DFT results

At the r²SCAN+rVV10 level, the monoclinic Sn5S6(10-1) surface in C2/m, No. 12 (outermost layer Sn5S6, subsurface Sn5S6) shows a surface relaxation Δz of the outer Sn atoms (relative to the slab center, outward positive) of -0.05 angstrom.

At the r2SCAN level, the monoclinic La3CuO6(001) surface in P2/m, No. 10 (outermost layer half a layer of LaO2, subsurface La) shows a surface relaxation Δz of the outer O atoms (relative to the slab center, outward positive) of -0.15 angstrom and a surface relaxation Δz of the outer La atoms (relative to the slab center, outward positive) of -0.28 angstrom.

At the r2SCAN level, the tetragonal Y11In6Ge4(110) surface in I4/mmm, No. 139 (outermost layer half a layer of Ge, subsurface 2 In) shows a surface relaxation Δz of the outer Ge atoms (relative to the slab center, outward positive) of -0.40 angstrom.

According to r2SCAN, the hexagonal YAgSn(10-10) surface in P6_3mc, No. 186 (outermost layer AgSn, subsurface 2 Y) has a surface relaxation Δz of the outer Ag atoms (relative to the slab center, outward positive) of -0.03 angstrom and a surface relaxation Δz of the outer Sn atoms (relative to the slab center, outward positive) of 0.04 angstrom.

According to r²SCAN+U, the orthorhombic Y4Mo4O11(010) surface in Pbam, No. 55 (outermost layer Y, subsurface Y and 4 O) has a surface relaxation Δz of the outer Y atoms (relative to the slab center, outward positive) of -0.26 angstrom.

At the r2SCAN level, the (100) surface of La4Cu3MoO12 in P21/m (ending in 4 O over 2 Cu) shows a surface relaxation Δz of the outer O atoms (relative to the slab center, outward positive) of -0.17 angstrom.

According to r2SCAN, the α-SrTa2O6(201) surface (outermost layer 2 O, subsurface SrO2) has a surface relaxation Δz of the outer O atoms (relative to the slab center, outward positive) of 0.01 angstrom.

At the r2SCAN level, the hexagonal LaF3(10-10) surface in P6_3cm, No. 185 (outermost layer F, subsurface LaF, F and LaF3) shows a surface relaxation Δz of the outer F atoms (relative to the slab center, outward positive) of 0.50 angstrom.